First-principles data

crystal, space group, theory, result, experiment
K2TlInTe4, "I-42m, tetragonal", r2SCAN+rVV10 shifted to the HSE06 gap, refractive index perpendicular to the c axis at 589 nm 3.96; refractive index nc at 589 nm 4.24, -
PrHf3F15, R3m, r2SCAN shifted to the HSE06 gap, refractive index perpendicular to the c axis at 589 nm 1.53; refractive index nc at 589 nm 1.54, -
CsOsOBr4, "C2/m, monoclinic", r2SCAN+rVV10 shifted to the HSE06 gap, "n (E ∥ b, λ = 589 nm) 0.87; principal refractive index at 589 nm (5° from a) 2.04; refractive index at 589 nm nearly normal to the ab plane 2.72", -
BaMgH3F, "Cmcm, orthorhombic", r2SCAN shifted to the HSE06 gap, "refractive index for 589 nm light polarised parallel to the a-axis 1.86; n (E ∥ b, λ = 589 nm) 1.88; refractive index nc at 589 nm 1.90", -
RbTl4I5, Immm, r2SCAN+rVV10 shifted to the HSE06 gap, "refractive index for 589 nm light polarised parallel to the a-axis 2.38; n (E ∥ b, λ = 589 nm) 2.40; refractive index nc at 589 nm 2.37", -
Mn2Ti3W(PO4)6, "R3, rhombohedral", r2SCAN+U shifted to the HSE06 gap, refractive index perpendicular to the c axis at 589 nm 1.85; refractive index nc at 589 nm 1.60, -
NaCoHP2O7, "P1, triclinic", r2SCAN+U shifted to the HSE06 gap, principal refractive index at 589 nm (46° from a) 1.62; refractive index at 21° from [001] at a wavelength of 589 nm 1.63; principal refractive index at 589 nm (47° from a) 1.67, -
Sr2MgSi2O7, "P2_1/c, monoclinic", r2SCAN shifted to the HSE06 gap, "refractive index n for 589 nm light polarised nearly normal to the b–c plane 1.65; n (E ∥ b, λ = 589 nm) 1.65; refractive index at 6° from [001] at a wavelength of 589 nm 1.66", -
CaMgSi2O6, "C2/c, monoclinic", r2SCAN shifted to the HSE06 gap, "principal refractive index at 589 nm (9° from a) 1.60; n (E ∥ b, λ = 589 nm) 1.61; refractive index at 589 nm nearly normal to the ab plane 1.62", "refractive index = 1.67 (diopside, at 589 nm, anisotropic crystal)"
Ca5MnN5, Pbcm, r2SCAN shifted to the HSE06 gap, "refractive index for 589 nm light polarised parallel to the a-axis 2.72; n (E ∥ b, λ = 589 nm) 2.76; refractive index nc at 589 nm 2.58", -
GaCr5Se8, "C2/m, monoclinic", r2SCAN shifted to the HSE06 gap, "refractive index at 13° from [001] at a wavelength of 589 nm 3.10; n (E ∥ b, λ = 589 nm) 3.54; principal refractive index at 589 nm (29° from a) 3.90", -
RbCeON, R3m, r2SCAN shifted to the HSE06 gap, refractive index perpendicular to the c axis at 589 nm 2.51; refractive index nc at 589 nm 2.12, -
ordered Ba1.5Sr0.5TcN3, "P-3m1, trigonal", r2SCAN shifted to the HSE06 gap, refractive index perpendicular to the c axis at 589 nm 2.53; refractive index nc at 589 nm 2.39, -
MgFeCl5, C2/c, r2SCAN+U+rVV10 shifted to the HSE06 gap, "principal refractive index at 589 nm (29° from a) 1.87; n (E ∥ b, λ = 589 nm) 1.89; refractive index at 58° from [001] at a wavelength of 589 nm 1.92", -
Rb2CeP2S7, "C2, monoclinic", r2SCAN+rVV10 shifted to the HSE06 gap, "refractive index at 26° from [001] at a wavelength of 589 nm 1.93; n (E ∥ b, λ = 589 nm) 2.01; principal refractive index at 589 nm (16° from a) 2.04", -
TcP2O7, "P2_1, monoclinic", r2SCAN shifted to the HSE06 gap, "refractive index at 30° from [001] at a wavelength of 589 nm 1.77; n (E ∥ b, λ = 589 nm) 1.82; principal refractive index at 589 nm (13° from a) 1.84", -